Task: estimate the r²SCAN result for Na2Ti2Bi2O in I4/mmm.
Answer: states at the Fermi level per eV per atom of its element (Ti 3d) 0.52, states at the Fermi level per eV per atom of its element (Bi 6s) 0.004, states at the Fermi level per eV per atom of its element (Bi 6p) 0.29 and states at the Fermi level per eV per atom of its element (O 2p) 0.032

Task: estimate the r²SCAN result for TaNb14Sb in P4/mmm.
Answer: unscreened plasma energy of free electrons 5.32 eV, lowest plasmon 21.07 eV, plasmonic quality −ε1/ε2 at 633 nm 0.30, sunlight absorbed by an opaque piece 34 %, daylight through a 10 nm film 23 % and width of hyperbolic range 0.00 eV

Q: What does r²SCAN give for Hf4Zn2CN in P-3m1?
A: The energy of formation is -0.82 eV per atom.

Q: What does r²SCAN give for CaSc4Pt5 in P4/mmm?
A: The bulk modulus is 124 GPa.

Q: What does rVV10 give for a neutral Te vacancy (VTe) (next to 1 Bi and 2 Sb) in Bi3SbS2Te4 in P1 (30-atom supercell, elemental reference states)?
A: The defect formation energy is 1.35 eV.

Task: estimate the HSE06 + SOC result for BaAg2SiTe2Se2 in C2.
Answer: undoped conductivity over relaxation time (best conducting, 600 K) 0.00039 ×10¹⁸ per Ω m s, undoped conductivity over relaxation time (best conducting, 900 K) 0.015 ×10¹⁸ per Ω m s, undoped conductivity over relaxation time (second, 600 K) 0.00028 ×10¹⁸ per Ω m s, undoped conductivity over relaxation time (second, 900 K) 0.010 ×10¹⁸ per Ω m s, undoped conductivity over relaxation time (third, 600 K) 0.00026 ×10¹⁸ per Ω m s and undoped conductivity over relaxation time (third, 900 K) 0.0093 ×10¹⁸ per Ω m s

Task: estimate the r²SCAN result for monoclinic perovskite BiScO3.
Answer: bulk over shear modulus 1.59, longitudinal sound speed 4.97 km/s, transverse sound speed 2.91 km/s, mean sound speed 3.23 km/s, Debye temperature 401 K and minimum lattice thermal conductivity 1.0 W/(m K)

Q: What does r²SCAN+rVV10 give for CsK2CeBr8 in P2/m?
A: The quadrupole coupling size (K) is 1.47 MHz and the highest NQR line (K) is 0.836 MHz.

Q: What does r²SCAN+rVV10 with HSE06 band edges give for Se vacancy in AgInP2Se6 in P-31c (in the growth that favours it most) (remark: further charges may be stable)?
A: The formation energy with Fermi level at valence band top (charge 0) is 0.61 eV.

Q: What does r²SCAN+U give for CsCuO(O2) in P2_1/c?
A: The computed least direct gap is 1.33 eV and the computed band gap with spin-orbit coupling is 1.33 eV.

Task: estimate the r²SCAN+rVV10 with HSE06 band edges result for R-3 NiTiO3 (0001) grown on P4_12_12 SiO2 (101).
Answer: valence offset (film less substrate) 2.27 eV and conduction offset (film less substrate) -1.12 eV

Task: estimate the r²SCAN result for La2MgRu2 in C2/c.
Answer: reflectance (450 nm) 53 %, reflectance (550 nm) 51 %, reflectance (633 nm) 52 % and reflectance (650 nm) 52 %

Task: estimate the r²SCAN result for W deposited on BP (110).
Answer: interface energy 2.24 J/m²

Task: estimate the r²SCAN result for Fe5IrSi2 in P-4m2.
Answer: mean Bader basin volume (Fe) 10.4 Å³, mean Bader basin volume (Ir) 18.2 Å³ and mean Bader basin volume (Si) 11.4 Å³

Q: What does r²SCAN give for Y2CuZn7 in P-4m2?
A: The width of hyperbolic range is 0.00 eV and the mean interband ε2 from 800 to 2500 nm is 33.

Q: What does r²SCAN give for Hg2SeTe in P3m1?
A: The lowest optical phonon at the zone centre (negative if imaginary) is 15.70 cm⁻¹.